## VSbSe3 (space group Pnma)
r2SCAN+rVV10 results
fully spin-polarised energy range at the top of the valence band: 0.39 eV
onset of opposite-spin states above the bottom of the conduction band: 0.34 eV

## cubic spinel CoFe2O4
r2SCAN+U results
fully spin-polarised energy range at the top of the valence band: 0.84 eV
onset of opposite-spin states above the bottom of the conduction band: 2.23 eV

## hexagonal CeHSe (space group No. 194)
r2SCAN meta-GGA results
fully spin-polarised energy range at the top of the valence band: 1.87 eV
onset of opposite-spin states above the bottom of the conduction band: 0.24 eV

## monoclinic CeTiO3Br (space group No. 12)
r2SCAN+U results
fully spin-polarised energy range at the top of the valence band: 2.57 eV
onset of opposite-spin states above the bottom of the conduction band: 0.03 eV

## La2ZnIrO6 (space group P21/c)
r2SCAN meta-GGA results
fully spin-polarised energy range at the top of the valence band: 0.09 eV
onset of opposite-spin states above the bottom of the conduction band: 2.11 eV

## Co2Fe3Sb(PO4)6 (space group P1)
r2SCAN+U results
fully spin-polarised energy range at the top of the valence band: 0.08 eV
onset of opposite-spin states above the bottom of the conduction band: 0.11 eV

## monoclinic Na2CaPuBr8 (space group No. 10)
r2SCAN+U results
fully spin-polarised energy range at the top of the valence band: 0.01 eV
onset of opposite-spin states above the bottom of the conduction band: 1.19 eV